{"compound": "orthorhombic TiMo", "space_group": "Cmmm", "method": "r²SCAN", "electrons per atom (filled shells, Ti 3d)": 2.9, "band centre from the Fermi level (filled shells, Ti 3d) [eV]": -1.37, "electrons per atom (filled shells, Mo 4d)": 5.4, "band centre from the Fermi level (filled shells, Mo 4d) [eV]": -1.99}
{"compound": "V3MoGa2C2", "space_group": "P3m1", "method": "r²SCAN", "electrons per atom (filled shells, V 3d)": 3.9, "band centre from the Fermi level (filled shells, V 3d) [eV]": -2.66, "electrons per atom (filled shells, Mo 4d)": 5.2, "band centre from the Fermi level (filled shells, Mo 4d) [eV]": -3.60, "electrons per atom (filled shells, Ga 4s)": 1.1, "band centre from the Fermi level (filled shells, Ga 4s) [eV]": -6.71}
{"compound": "tetragonal Y5NS4", "space_group": "I4/mmm", "method": "r²SCAN", "electrons per atom (filled shells, Y 4d)": 1.9, "band centre from the Fermi level (filled shells, Y 4d) [eV]": -3.56, "electrons per atom (filled shells, N 2p)": 4.1, "band centre from the Fermi level (filled shells, N 2p) [eV]": -3.66, "electrons per atom (filled shells, S 3p)": 4.6, "band centre from the Fermi level (filled shells, S 3p) [eV]": -5.48}
{"compound": "tetragonal YNiBN", "space_group": "P4/nmm", "method": "r²SCAN", "electrons per atom (filled shells, N 2p)": 4.1, "band centre from the Fermi level (filled shells, N 2p) [eV]": -4.84}
{"compound": "K3Sr2USe6", "space_group": "C2/m", "method": "r²SCAN+rVV10", "electrons per atom (filled shells, K 3p)": 6.0, "band centre from the valence band top (filled shells, K 3p) [eV]": -13.02, "electrons per atom (filled shells, U 6d)": 2.6, "electrons per atom (filled shells, U 5f)": 2.8, "band centre from the valence band top (filled shells, U 5f) [eV]": -0.53, "electrons per atom (filled shells, Se 4p)": 5.0}
{"compound": "tetragonal MgPd3Ga2", "space_group": "P4/mmm", "method": "r²SCAN", "electrons per atom (filled shells, Pd 4d)": 9.4, "band centre from the Fermi level (filled shells, Pd 4d) [eV]": -3.60, "electrons per atom (filled shells, Ga 4s)": 1.1, "band centre from the Fermi level (filled shells, Ga 4s) [eV]": -7.58, "electrons per atom (filled shells, Ga 4p)": 2.2, "band centre from the Fermi level (filled shells, Ga 4p) [eV]": -4.18}
{"compound": "tetragonal SrCuBiAs", "space_group": "P4/nmm", "method": "r²SCAN+rVV10", "electrons per atom (filled shells, Cu 3d)": 9.7, "band centre from the Fermi level (filled shells, Cu 3d) [eV]": -2.99, "electrons per atom (filled shells, Bi 6s)": 1.8, "band centre from the Fermi level (filled shells, Bi 6s) [eV]": -10.77, "electrons per atom (filled shells, Bi 6p)": 3.6, "band centre from the Fermi level (filled shells, Bi 6p) [eV]": -2.39}
{"compound": "orthorhombic SrZn2AsN", "space_group": "Cmcm", "method": "r²SCAN", "electrons per atom (filled shells, Zn 3d)": 10, "band centre from the valence band top (filled shells, Zn 3d) [eV]": -7.58, "electrons per atom (filled shells, As 4s)": 1.8, "band centre from the valence band top (filled shells, As 4s) [eV]": -11.40, "electrons per atom (filled shells, As 4p)": 4.7, "band centre from the valence band top (filled shells, As 4p) [eV]": -3.30}